First-principles data

| Crystal | Space group | Theory | Remark | Result |
|---|---|---|---|---|
| CsRu2O5F | I41md | r2SCAN | - | volume of the conventional unit cell (36 atoms) 532.4 Å³ |
| YAuGe | P63mc | PBE | - | unit cell volume (Z = 2) 127.4 Å³ |
| CuTiO2 | P-1 | r²SCAN+U | - | unit cell volume 732.2 Å³; number of formula units Z 16 |
| Rb2IBrF2 | Cmcm | HISS | - | volume of the unit cell 693.1 Å³; number of atoms in the cell 24; volume per atom 28.88 Å³ |
| CuO | Pbam | r²SCAN+U | - | volume of the unit cell (24 atoms) 250.8 Å³ |
| Sc3ZrSn2N2 | P3m1 | r2SCAN | - | cell volume V 136.0 Å³; number of formula units Z 1 |
| SnS | P21/m | vdW-DF2 | - | cell volume V 116.9 Å³; number of atoms in the cell 4 |
| Ba4MgU3O12 | C2/m | r²SCAN+U | - | cell volume 1302 Å³; number of atoms in the cell 80; volume per atom 16.27 Å³ |
| TiZnMg2 | P4/mmm | WC | - | conventional cell volume 70.32 Å³; number of atoms in the cell 4; volume per atom 17.58 Å³ |
| PbGeCSi | R3m | PBEsol | - | unit cell volume (hexagonal axes, 12 atoms) 213.2 Å³ |
| LiIn2GaI4 | P2/m | PBEsol | - | unit cell volume (Z = 1) 274.8 Å³ |
| Fe5Ni6Al | Immm | PET-OMat-S (machine-learned potential) | - | conventional cell volume 271.8 Å³; number of atoms in the cell 24 |
| tetragonal CrB | I41/amd | r2SCAN | - | cell volume V 131.8 Å³; number of formula units Z 8 |
| YSbO2F2 | P-4m2 | PBEsol | - | conventional cell volume (Z = 1) 80.33 Å³ |
| PbSnO2 | Pmmn | r²SCAN+rVV10 | - | volume of the conventional unit cell (8 atoms) 166.2 Å³ |
| CoNi5Al | I4mm | r2SCAN | - | unit cell volume (14 atoms) 152.8 Å³ |
| Pt3Ge5 | C2/m | r2SCAN | - | cell volume (32 atoms) 576.3 Å³ |
| SrF4 | P4/nmm | HSE06 | - | cell volume V (Z = 2) 159.5 Å³ |
| Y2Ir3Si5 | Ibam | LDA | - | unit cell volume 639.2 Å³; number of atoms in the cell 40; volume per atom 15.98 Å³ |
| Sr6Ca2Mn3Fe5O24 | P2 | r²SCAN+U | - | volume of the unit cell (40 atoms) 445.2 Å³ |
| MgCdZn2O4 | I-42m | r2SCAN | - | cell volume V 204.5 Å³; number of atoms in the cell 16 |
| Cr2VO5 | P21/c | r²SCAN+U | - | volume of the conventional unit cell (Z = 4) 311.7 Å³ |
| In2ZrF6 | P-3m1 | PBE | - | cell volume 223.2 Å³; number of formula units Z 1; volume per atom 24.80 Å³ |
| Cu6In2N | Fm-3m | PET-OMAD-S (machine-learned potential) | - | unit-cell volume (Z = 4) 465.3 Å³ |
| TaMoNb4W6 | I4/mmm | PBEsol | - | cell volume (Z = 2) 391.7 Å³ |
| Zr2S3 | P-31c | r2SCAN | - | conventional cell volume 421.8 Å³; number of atoms in the cell 20 |
| PbVGe2 | P3m1 | PBE | doubtful | unit cell volume (Z = 3) 284.3 Å³ |
| YBi23Ge2O40 | P1 | r²SCANh | - | cell volume V 1051 Å³; number of atoms in the cell 66; volume per atom 15.92 Å³ |
| ZrSiC2 | P3m1 | PBEsol | - | unit cell volume 157.5 Å³; number of atoms in the cell 12 |
| Ge2N2O | Imm2 | PET-MAD-S 1.6 (machine-learned potential) | - | unit cell volume 137.8 Å³; number of formula units Z 2 |
| CSi3 | P2/m | GFN1-xTB (tight binding) | doubtful: it relaxed to a cell whose proportions differ from the given one's by over 8% | unit cell volume 119.9 Å³; number of formula units Z 2 |
| Ni3IrGa4 | I4/mmm | r2SCAN | - | volume of the unit cell 200.5 Å³; number of atoms in the cell 16 |